DFT results

- triclinic ordered CaZr₀.₅Ti₀.₅SiO₅ (P1̄): r2SCAN elastic stiffness C44 79.9 GPa, elastic stiffness C55 81.2 GPa, elastic stiffness C66 82.3 GPa, elastic stiffness C14 -6.4 GPa, elastic stiffness C15 35.9 GPa, elastic stiffness C16 -44.9 GPa
- Pm-3m SrMg(110) on P4/nmm LiOH(001): r2SCAN+rVV10 with HSE06 band edges (remark: this method failed a lab check: a barrier's change between two metals on one substrate) n-type Schottky barrier 0.71 eV, p-type Schottky barrier 5.48 eV
- triclinic ZnGaAlTe₂Se₂ (P1): r2SCAN Kurtz–Perry effective second-harmonic generation coefficient dKP 38.0 pm/V, maximum second-order NLO coefficient d for co-polarized fundamental and SH waves 61.1 pm/V, Miller's ratio 0.155 pm/V
- zincblende zinc sulfide (F4̄3m): SCAN G_iso 36.5 GPa, Young's modulus of a randomly oriented polycrystal 95.6 GPa, isotropic Poisson ratio ν 0.308, elastic modulus C11 114 GPa, elastic modulus C12 68.0 GPa, elastic modulus C13 68.0 GPa [expt.: shear modulus = 31.2 GPa (β), Young's modulus = 75 GPa (zincblende), Poisson's ratio = 0.318 (zincblende, polycrystal, CVD multispectral grade), C11 = 98.1 GPa (zinc blende), C12 = 62.7 GPa (zinc blende)]
- cubic BaSrMgNbO₆ (F4̄3m): r2SCAN on-site magnetic moment m_Nb -0.04 Bohr magnetons, on-site magnetic moment m_O 0.17 Bohr magnetons
- tetragonal Ti₂CuAl (P4/mmm): r2SCAN dNN(Ti–Cu) 2.70 angstrom, smallest aluminum–aluminum separation d_min 2.80 angstrom
- orthorhombic NbGa (Cmcm), -1% biaxial strain in the (010) plane: PBEsol (remark: doubtful: the average over energy may be far from the value at the Fermi level itself, and can even change the other way) density of states within about 0.2 eV of the Fermi energy 0.262 states/eV per atom
- SnTe(100) (Fm3̄m)/KBr(100) (Fm3̄m) interface: r2SCAN+rVV10 W_sep 0.328 J m-2, minimum interfacial distance 3.48 angstrom, interfacial dipole energy 0.917 eV